According to DFT-PBEsol, tetragonal B7N5Sb2 in I-4m2 has a unit cell volume of 257.8 Å³ and a number of formula units Z of 2.
According to DFT-PBEsol, monoclinic AuKRbP in P2_1/m has a unit cell volume of 229.8 Å³ and a number of atoms in the cell of 8.
According to DFT (LDA), cubic Pd3PuC in Pm-3m has a unit cell volume of 75.22 Å³ and a number of formula units Z of 1.
At the DFT-PBE level, monoclinic Al3Ga2Sb2As3 in Cm shows a unit cell volume of 522.5 Å³, a number of formula units Z of 2 and a volume per atom of 26.13 Å³.
At the mBEEF level, tetragonal NiTa in P4/nmm shows a unit cell volume (4 atoms) of 55.59 Å³ and a volume per atom of 13.90 Å³.
According to DFT-r2SCAN, monoclinic Ga4CdSe7 in C2/c has a unit cell volume (Z = 4) of 1278 Å³ and a volume per atom of 26.62 Å³.
At the MACE-MPA-0 (machine-learned potential) level, TiSn2SiO8 in C2/m shows a unit cell volume (24 atoms) of 260.8 Å³.
According to DFT-r2SCAN, BaRhZnGa2 in P4/mmm has a unit cell volume (Z = 1) of 113.2 Å³ and a volume per atom of 22.65 Å³.
At the r2SCAN+U level, monoclinic iron orthotantalate in P2_1/c shows a unit cell volume of 134.2 Å³ and a number of formula units Z of 2.
At the DFT-PBE level, cubic lithium zinc phosphide in F-43m shows a unit cell volume of 190.5 Å³, a number of atoms in the cell of 12 and a volume per atom of 15.88 Å³.
At the r2SCAN+rVV10 level, cesium-intercalated graphite (CsC8) in P6_222 shows a unit cell volume (27 atoms) of 376.1 Å³.
At the DFT-PBEsol level, Nb2TcAl in Fm-3m shows a unit cell volume of 256.2 Å³ and a number of formula units Z of 4.
At the MACE-MPA-0 (machine-learned potential) level, orthorhombic lithium orthogermanate in Cmcm shows a unit cell volume of 364.2 Å³, a number of atoms in the cell of 36 and a volume per atom of 10.12 Å³.
According to DFT-r2SCAN, triclinic Hf3ScN5 in P-1 has a unit cell volume (Z = 2) of 230.0 Å³.
According to DFT-r2SCAN, trigonal caesium antimony chloride in P-3m1 has a unit cell volume (Z = 1) of 469.4 Å³ and a volume per atom of 33.53 Å³.
At the rVV10 level, orthorhombic ordered Sn0.5Ge0.5Se in Pmn2_1 shows a unit cell volume (8 atoms) of 215.5 Å³.
At the DFT-PBEsol level, trigonal Hg5CdSe3Te3 in P3m1 shows a unit cell volume (12 atoms) of 379.2 Å³.
At the DFT-r2SCAN level, triclinic In2ZrSc4 in P-1 shows a unit cell volume of 327.2 Å³ and a number of atoms in the cell of 14.
At the DFT-PBE level, L12 AuAg3 in Pm-3m shows a unit cell volume of 71.14 Å³ and a number of formula units Z of 1.
According to PET-OMat-S (machine-learned potential), monoclinic Ag4SiGeS6 in Cm has a unit cell volume of 535.4 Å³, a number of formula units Z of 2 and a volume per atom of 22.31 Å³.
According to DFT-r2SCAN, monoclinic Cr2Er2C3 in C2/m has a unit cell volume (14 atoms) of 183.4 Å³.
According to HSE06+D3(BJ), monoclinic In6Te5S in Cm has a unit cell volume of 781.6 Å³ and a number of atoms in the cell of 24.
According to DFT-r2SCAN, Cd2SrO3 in P-3m1 has a unit cell volume of 86.10 Å³ and a number of formula units Z of 1.
According to r2SCAN+rVV10, rhombohedral K2CaSe2O6 in R-3 has a unit cell volume (hexagonal axes, Z = 3) of 535.3 Å³.